We ran PBEsol on diiron triselenide (Fe₂Se₃) (space group R-3, #148) ((10-10)-layered antiferromagnetic order) and found that its magnetic moment per atom is 0.00 μ_B/atom.
We ran r2SCAN on Sr₂CuUS₅ (space group Cmc2₁, #36) and found that its magnetic moment per atom is 0.00 μ_B/atom.
When RbAgPu₂Se₄ (space group Cmcm, #63) is calculated with r2SCAN+rVV10, the magnetic moment per atom is 1.25 μ_B/atom.
When La2HgO4 (space group Pnma) is calculated with r2SCAN, the magnetic moment per atom is 0.00 μ_B/atom.
When CsLiFeS₂ (space group Cmme, #67) is calculated with r2SCAN, the magnetic moment per atom is 0.00 μ_B/atom.
We ran HSE06+D3 on Tl₃NbS₄ (space group I-43m, #217) and found that its magnetic moment per atom is 0.00 μ_B/atom.
When Rb₂NaNiF₆ (space group I4/mmm, #139) is calculated with r2SCAN+U, the magnetic moment per atom is 0.10 μ_B/atom.
We ran r2SCAN on Mg₃MnO₄ (space group Pmmm, #47) (under biaxial strain of -1.6% in the (010) plane) and found that its magnetic moment per atom is 0.00 μ_B/atom.
When FeMnPtAu₅ (space group Pmm2, #25) is calculated with optB88-vdW, the magnetic moment per atom is 0.88 μ_B/atom.
We ran r2SCAN on CaGaO(BO₃) (space group Ccc2, #37) and found that its magnetic moment per atom is 0.00 μ_B/atom.
When Ni4Be8Ge (space group I4/m) is calculated with r2SCAN, the magnetic moment per atom is 0.00 μ_B/atom.
When Ti₂MnIr₂AgGa₂ (space group P-4m2, #115) is calculated with r2SCAN, the magnetic moment per atom is 0.00 μ_B/atom.
When Ca₂LaAg (space group P4mm, #99) is calculated with r2SCAN, the magnetic moment per atom is 0.18 μ_B/atom.
We ran r2SCAN+rVV10 on Li₂In₂GeS₆ (space group Cc, #9) and found that its magnetic moment per atom is 0.00 μ_B/atom.
We ran HSE06 on MgRhCo₂C (space group P4/mmm, #123) and found that its magnetic moment per atom is 0.54 μ_B/atom.
We ran r2SCAN+U on CoCrZrO₅ (space group P4/nmm, #129) and found that its magnetic moment per atom is 0.00 μ_B/atom.